First-principles data

Within LDA, TaMoCo3Cu (space group R3m) (remark: doubtful) is found to have a formation energy from the elements of -0.1 eV atom⁻¹.

Within r2SCAN+rVV10, Cs2HfI2Br4 (space group I4/mmm) is found to have a conduction-band effective mass of 1.40 m_e.

Lu2N (space group P-3m1) (on the lattice of Y2N) was studied in HSE06, where its N(E) within ~0.2 eV of EF equals 0.747 states/eV per atom and its mean Fermi speed equals 3.304 10⁵ m/s.

Within r2SCAN+U shifted to the HSE06 gap, Ca2TiTaO6 (space group C2/m) is found to have a RI (589 nm, ⊥ bc plane) of 2.14, a n (λ = 589 nm, E at 28° to b) of 2.38 and a refractive index at 589 nm at 28° to the c axis of 2.39.

Within PBEsol, Be4Se3O (space group P-43m) (+1% uniaxial strain along [110]) is found to have a softest optical mode frequency at q = 0 (negative if unstable) of 143.0 1/cm, an average electronic part of the relative permittivity of 6.183 and a zero-frequency electronic refractive index (directional average) of 2.487.

BaCoBr4 (space group I41/amd) was studied in HSE06, where its calculated E_gap equals 4.3 eV.

Ta2CrRu (space group P4/mmm) was studied in PBEsol, where its formation energy from the elements equals -0.3 eV atom⁻¹.

Within r2SCAN, ZrMnRh2 (space group Fm-3m) is found to have a Zr 4d electron count per atom (filled states) of 2.9, a mean energy of the filled zirconium 4d states measured from the Fermi level of -3.33 eV, a Mn 3d electron count per atom (filled states) of 5.4, a mean energy of the filled manganese 3d states measured from the Fermi level of -3.36 eV, a Rh 4d electron count per atom (filled states) of 8.4 and a mean energy of the filled rhodium 4d states measured from the Fermi level of -3.15 eV.

Within r2SCAN, Ni2Cu7Zn3 (space group I4/mmm) is found to have a volume per atom of 12 Å³/atom.

Within SG4, SrBi2S4 (space group Cmcm) is found to have a calculated E_gap of 0.9 eV.

MnInO3 (space group P-1) was studied in r2SCAN+U, where its bulk modulus equals 164 GPa.

FeNi2 (space group P-3m1) was studied in PBEsol+DMFT, where its calculated E_gap equals 0.0 eV.

Within r2SCAN, Pd2ZrSn (space group P63/mmc) is found to have a reflectance at 450 nm of 52 %, a reflectance at 550 nm of 47 %, a reflectance at 633 nm of 42 % and a reflectance at 650 nm of 41 %.

Within r2SCAN+rVV10, RhS4 (space group P21/c) is found to have an energy width ΔE of the hyperbolic window of 0.00 eV and an average interband dielectric loss factor ε″ over the 800–2500 nm band of 9.0.

Within HSE06, InTe2O5F (space group C2221) is found to have a calculated Eg (direct) of 4.81 eV, a calculated Eg^SOC of 4.57 eV and a calculated minimum direct band gap with spin-orbit coupling of 4.72 eV.

Cr(SO4)F (space group C2/c) was studied in r2SCAN+U, where its magnetic moment per atom equals 0.0 Bohr magnetons per atom.

Antisite Sn on the S sublattice (Sn_{S}) in La2SnS5 (space group Pbam) (site 4g at 0.19 0.07 0) was studied in DD-RSH-CAM, where its ε(4+/3+) − Ev equals 0.22 eV, its Ec − ε(4+/3+) equals 0.42 eV, its ε(3+/2+) − Ev equals 0.38 eV and its Ec − ε(3+/2+) equals 0.26 eV.

Li2TeBr6 (space group R-3) was studied in LDA, where its volume per atom equals 24 Å³/atom.

A randomly substituted solid solution of AuAl0.476In1.524 (space group Fm-3m) was studied in r2SCAN, where its energy of mixing equals 39.0 meV/atom, its regular solution parameter Ω equals 0.323 eV per shared site, its D_calc equals 9.60 g/cm³ and its deviation from Vegard's law, (V − V_Vegard)/V_Vegard equals -0.2 %.

Y4TiSi2O9F6 (space group Cmcm) was studied in HSE06, where its calculated Eg (direct) equals 4.58 eV and its calculated Eg^SOC equals 4.58 eV.

Sr2ScO3F (space group P4/nmm) was studied in r2SCAN, where its bulk modulus equals 105 GPa.

Within r2SCAN+U, Cs2V3O8 (space group P4bm) is found to have a formation energy from the elements of -2.5 eV atom⁻¹.

Hg3Cu7 (space group C2/m) (+3% uniaxial strain along [001]) was studied in r2SCAN, where its lattice parameter a equals 13.98 Å, its b-axis lattice constant equals 3.864 Å, its lattice parameter c equals 5.565 Å, its D_calc equals 12.00 g/cm³, its average nearest-neighbor distance ⟨dNN⟩ equals 2.621 Å and its shortest bond length from Hg to its first coordination sphere equals 2.643 Å.

Rb6CaCl8 (space group R-3) was studied in r2SCAN+rVV10, where its formation energy from the elements equals -2.4 eV atom⁻¹.